Computed values

## Sc3TiO6 [P-1]
r²SCAN+U shifted to the HSE06 gap results
computed onset above band gap: 0.17 eV
onset of direct absorption at 10 per μm: 5.94 eV
direct absorption at 589 nm: 0.00 per μm
efficiency of an ideal solar cell 0.5 μm thick by direct absorption: 11.4 %

## Cs2LiInBi2 [Ibam, no. 72]
r²SCAN shifted to the HSE06 gap+SOC results
computed onset above band gap: 0.27 eV
onset of direct absorption at 10 per μm: 1.45 eV
direct absorption at 589 nm: 22 per μm
efficiency of an ideal solar cell 0.5 μm thick by direct absorption: 2.7 %

## Sr2CrOsO6 [R-3]
r²SCAN+U shifted to the HSE06 gap results
computed onset above band gap: 0.95 eV
onset of direct absorption at 10 per μm: 3.40 eV
direct absorption at 589 nm: 0.00 per μm
efficiency of an ideal solar cell 0.5 μm thick by direct absorption: 2.3 %

## Sr2Cu2HfS5 [C2/m, no. 12]
r²SCAN shifted to the HSE06 gap results
computed onset above band gap: 0.28 eV
onset of direct absorption at 10 per μm: 2.96 eV
direct absorption at 589 nm: 3.6 per μm
efficiency of an ideal solar cell 0.5 μm thick by direct absorption: 22.5 %

## Sr2PuBr6 [C2/m, no. 12]
r²SCAN+rVV10 shifted to the HSE06 gap results
computed onset above band gap: 0.04 eV
direct absorption at 589 nm: 10 per μm
efficiency of an ideal solar cell 0.5 μm thick by direct absorption: 31.4 %

## BeAm2Si2O7 [P-421m, no. 113]
r²SCAN shifted to the HSE06 gap results
computed onset above band gap: 0.35 eV
onset of direct absorption at 10 per μm: 2.78 eV
direct absorption at 589 nm: 1.6 per μm
efficiency of an ideal solar cell 0.5 μm thick by direct absorption: 19.7 %

## TiGeSe3 [Pnma]
r²SCAN+rVV10 shifted to the HSE06 gap results
computed onset above band gap: 0.08 eV
onset of direct absorption at 10 per μm: 1.20 eV
direct absorption at 589 nm: 46 per μm
efficiency of an ideal solar cell 0.5 μm thick by direct absorption: 17.8 %

## C12H12B2F4N4O [P21, no. 4]
r²SCAN+rVV10 shifted to the HSE06 gap results
computed onset above band gap: 0.20 eV
onset of direct absorption at 10 per μm: 3.07 eV
direct absorption at 589 nm: 0.00 per μm

## K2Sc2UTe6 [C2/m]
r²SCAN+rVV10 shifted to the HSE06 gap results
computed onset above band gap: 0.18 eV
onset of direct absorption at 10 per μm: 2.43 eV
direct absorption at 589 nm: 0.31 per μm
efficiency of an ideal solar cell 0.5 μm thick by direct absorption: 21.5 %

## ScAm2TaO6 [P21/c, no. 14]
r²SCAN shifted to the HSE06 gap results
computed onset above band gap: 0.10 eV
onset of direct absorption at 10 per μm: 1.59 eV
direct absorption at 589 nm: 32 per μm
efficiency of an ideal solar cell 0.5 μm thick by direct absorption: 30.3 %

## Na2CaZrSe4 [P2/m]
r²SCAN+rVV10 shifted to the HSE06 gap results
computed onset above band gap: 0.21 eV
onset of direct absorption at 10 per μm: 2.82 eV
direct absorption at 589 nm: 2.8 per μm
efficiency of an ideal solar cell 0.5 μm thick by direct absorption: 24.5 %

## Ag2MnSiSe4 [Pmn21, no. 31]
r²SCAN+rVV10 shifted to the HSE06 gap results
computed onset above band gap: 0.17 eV
onset of direct absorption at 10 per μm: 3.15 eV
direct absorption at 589 nm: 0.72 per μm
efficiency of an ideal solar cell 0.5 μm thick by direct absorption: 18.3 %

## Pb3Bi2Po2S4 [R-3m, no. 166]
r²SCAN+rVV10 shifted to the HSE06 gap results
computed onset above band gap: 0.51 eV
onset of direct absorption at 10 per μm: 1.67 eV
direct absorption at 589 nm: 30 per μm
efficiency of an ideal solar cell 0.5 μm thick by direct absorption: 16.4 %

## Nb3TeI7 [P63mc, no. 186]
r²SCAN+rVV10 shifted to the HSE06 gap results
computed onset above band gap: 0.08 eV
onset of direct absorption at 10 per μm: 1.90 eV
direct absorption at 589 nm: 13 per μm
efficiency of an ideal solar cell 0.5 μm thick by direct absorption: 31.1 %

## Ag2NiGaF8 [P2/m, no. 10]
r²SCAN+U shifted to the HSE06 gap results
computed onset above band gap: 0.18 eV
onset of direct absorption at 10 per μm: 0.75 eV
direct absorption at 589 nm: 0.44 per μm

## Ca5UN4 [C2/m, no. 12]
r²SCAN shifted to the HSE06 gap results
computed onset above band gap: 0.10 eV
onset of direct absorption at 10 per μm: 0.81 eV
direct absorption at 589 nm: 16 per μm
efficiency of an ideal solar cell 0.5 μm thick by direct absorption: 19.9 %

## SrYbI2F2 [P4mm, no. 99]
r²SCAN shifted to the HSE06 gap+SOC results
computed onset above band gap: 0.26 eV
onset of direct absorption at 10 per μm: 5.40 eV
direct absorption at 589 nm: 0.00 per μm
efficiency of an ideal solar cell 0.5 μm thick by direct absorption: 5.1 %

## Bi2CoO5 [C2/c, no. 15]
r²SCAN+U shifted to the HSE06 gap results
computed onset above band gap: 0.00 eV
direct absorption at 589 nm: 14 per μm
efficiency of an ideal solar cell 0.5 μm thick by direct absorption: 18.7 %

## KHgBe2F8 [C2/m, no. 12]
r²SCAN shifted to the HSE06 gap results
computed onset above band gap: 0.04 eV
onset of direct absorption at 10 per μm: 1.42 eV
efficiency of an ideal solar cell 0.5 μm thick by direct absorption: 28.8 %

## K3YBi2Se6 [C2/m]
r²SCAN+rVV10 shifted to the HSE06 gap results
computed onset above band gap: 0.45 eV
onset of direct absorption at 10 per μm: 3.01 eV
direct absorption at 589 nm: 0.00 per μm
efficiency of an ideal solar cell 0.5 μm thick by direct absorption: 5.0 %

## Y7FeI12 [R-3]
r²SCAN+rVV10 shifted to the HSE06 gap results
computed onset above band gap: 0.18 eV
onset of direct absorption at 10 per μm: 2.35 eV
direct absorption at 589 nm: 4.5 per μm
efficiency of an ideal solar cell 0.5 μm thick by direct absorption: 10.3 %

## AcP5 [P21/m, no. 11]
r²SCAN shifted to the HSE06 gap results
computed onset above band gap: 0.85 eV
onset of direct absorption at 10 per μm: 2.23 eV
direct absorption at 589 nm: 7.8 per μm
efficiency of an ideal solar cell 0.5 μm thick by direct absorption: 6.8 %

## Tl3LaTm2Se6 [C2/m, no. 12]
r²SCAN+rVV10 shifted to the HSE06 gap results
remark: 4f levels left out
computed onset above band gap: 1.03 eV
onset of direct absorption at 10 per μm: 3.33 eV
direct absorption at 589 nm: 0.069 per μm
efficiency of an ideal solar cell 0.5 μm thick by direct absorption: 5.6 %

## Hg3AsSe4I [P63mc]
r²SCAN+rVV10 shifted to the HSE06 gap results
computed onset above band gap: 0.05 eV
onset of direct absorption at 10 per μm: 2.65 eV
direct absorption at 589 nm: 1.6 per μm
efficiency of an ideal solar cell 0.5 μm thick by direct absorption: 20.0 %